Within PBEsol, RbLi2P [R-3m] is found to have a directionally averaged hole effective mass (harmonic mean) of 0.404 m_0, an isotropic shear modulus μ (Hill approximation) of 15.87 GPa, an isotropic Young's modulus in the Voigt–Reuss–Hill (VRH) scheme of 38.76 GPa, a C11 of 78.98 GPa and a C12 of 12.22 GPa.

Within r2SCAN, Rh5PtGa4 [P4/mmm] is found to have an ε″ (interband, 0.5 eV) of 74, an ε″ (interband, 0.75 eV) of 48, an ε″ (interband, 1 eV) of 31, an ε″ (interband, 1.25 eV) of 29, an ε″ (interband, 1.5 eV) of 22 and an ε″ (interband, 2 eV) of 20.

Within r²SCAN + spin-orbit coupling, holes in Hg3BeSe4 [I-42m] (remark: The undoped crystal's own electrons and holes change the coefficient by 10 μV/K or more up to 10¹⁹ per cm³ at 600 K and up to 10¹⁹ at 900 K, and the second set's often at heavier doping and lower temperature too. Those values, of which some even have their sign reversed, hang on the gap, and on giving electrons and holes the same relaxation time. r2SCAN usually makes a gap too narrow. HSE06 gives these bands a gap of 0.71 eV) is found to have a Seebeck coefficient at room temperature and a carrier concentration of 1e+18 cm⁻³ of 446 uV/K, a Seebeck coefficient at room temperature and a carrier concentration of 1e+19 cm⁻³ of 272 uV/K, a Seebeck coefficient at room temperature and a carrier concentration of 1e+20 cm⁻³ of 134 uV/K and a Seebeck coefficient at room temperature and a carrier concentration of 1e+21 cm⁻³ of 54 uV/K.

RbBaDyBr6 [P-31c] was studied in r²SCAN+rVV10, where its Ba quadrupolar coupling magnitude equals 28.8 MHz, its highest Ba NQR frequency equals 14.4 MHz, its V_zz(Br) equals 7.49 ×10²¹ V/m², its EFG asymmetry parameter η at the Br site equals 0.82, its Br quadrupolar coupling magnitude equals 55.9 MHz and its highest Br NQR frequency equals 30.9 MHz.